Simulation summary

Within PBE, Na2PtIn (space group F-43m, No. 216) is found to have a total magnetic moment of 0.00 μB per formula unit.
Bi2TeS2 (space group R3m, No. 160) was studied in HSE06+D3, where its total magnetic moment equals 0.00 μB per formula unit.
Ca4ZrCr3O12 (space group Cmmm) was studied in r2SCAN (remark: another spin order may be lower), where its total magnetic moment equals 6.0 μB per formula unit.
TaMoNiB2 (space group Imm2, No. 44) was studied in r2SCAN, where its total magnetic moment equals 0.00 μB per formula unit.
Within r2SCAN, La4Mg3Ag10 (space group Cmce) is found to have a total magnetic moment of 0.00 μB per formula unit.
Within r2SCAN, ScNi4P3 (space group Pnma, No. 62) (remark: the magnetic order is undecided) is found to have a total magnetic moment of 0.45 μB per formula unit.
CsRbLiDyBr6 (space group Pmmm, No. 47) was studied in r2SCAN (remark: another spin order may be lower), where its total magnetic moment equals 5.0 μB per formula unit.
K2MgGeTe4 (space group I-42m, No. 121) was studied in r2SCAN, where its total magnetic moment equals 0.00 μB per formula unit.
NdSbTe (space group I4/mmm) was studied in PBE (remark: 4f moments left out), where its total magnetic moment equals 0.00 μB per formula unit.
Within r2SCAN+U, CrPO4 (space group P-1) is found to have a total magnetic moment of 0.00 μB per formula unit.
Within r2SCAN, Bi2ClF5 (space group Immm, No. 71) is found to have a total magnetic moment of 0.00 μB per formula unit.
Within PBE, MnFePd6 (space group P4/mmm, No. 123) is found to have a total magnetic moment of 8.80 μB per formula unit.
D03 Fe3Al was studied in PBEsol, where its total magnetic moment equals 5.75 μB per formula unit.
Within PBEsol, MnFe3 (space group Pm-3m, No. 221) (remark: doubtful) is found to have a total magnetic moment of 0.00 μB per formula unit.
Within r2SCAN+rVV10, LiBa3BiTe2 (space group Cmce) is found to have a total magnetic moment of 0.00 μB per formula unit.
KCoMnF6 (space group Imma, No. 74) was studied in PBE+U (remark: another spin order may be lower), where its total magnetic moment equals 7.00 μB per formula unit.
Hg2AlF4 (space group I4/mmm, No. 139) was studied in PBE, where its total magnetic moment equals 0.00 μB per formula unit.
ZrMnGe2 (space group P4/nmm, No. 129) was studied in LDA (remark: other calculations of this phase find no net moment), where its total magnetic moment equals 2.23 μB per formula unit.
Within WC, FeCdIn8 (space group C222, No. 21) (remark: another spin order may be lower) is found to have a total magnetic moment of 1.85 μB per formula unit.
Within PBEsol, CoNi4 (space group I4/m, No. 87) is found to have a total magnetic moment of 4.13 μB per formula unit.
Within optB88-vdW, NbReSeTe3 (space group P3m1) (remark: doubtful: a missing or small moment may come from starting with too little spin, or none) is found to have a total magnetic moment of 0.15 μB per formula unit.
GdTe2 (space group Pbcm) was studied in r2SCAN, where its total magnetic moment equals 0.00 μB per formula unit.
Au2BeGa2 (space group P3m1, No. 156) was studied in r2SCAN, where its total magnetic moment equals 0.00 μB per formula unit.
Cs2GaCrF6 (space group Fm-3m, No. 225) was studied in r2SCAN+U, where its total magnetic moment equals 0.00 μB per formula unit.
AgSbO3 (space group Cmcm) was studied in SCAN, where its total magnetic moment equals 0.00 μB per formula unit.
Hf2MnSe3S3 (space group Cm, No. 8) was studied in PBEsol (remark: another spin order may be lower), where its total magnetic moment equals 3.00 μB per formula unit.
Within AM05, FePtPdNi (space group Cmmm) (remark: another spin order may be lower) is found to have a total magnetic moment of 4.27 μB per formula unit.
Ca3NbBi5 (space group P6_3/mcm, No. 193) was studied in r2SCAN, where its total magnetic moment equals 0.00 μB per formula unit.
Sc2Ni2In (space group Cmmm, No. 65) was studied in r2SCAN, where its total magnetic moment equals 0.00 μB per formula unit.
Within PBE, Sc3Ni4Al2Si2 (space group Immm, No. 71) is found to have a total magnetic moment of 0.00 μB per formula unit.
Within r2SCAN, La3Co4Ga4 (space group I-43m, No. 217) is found to have a total magnetic moment of 0.00 μB per formula unit.
Within r2SCAN+U+rVV10, KTiI3 (space group P1, No. 1) is found to have a total magnetic moment of 0.67 μB per formula unit.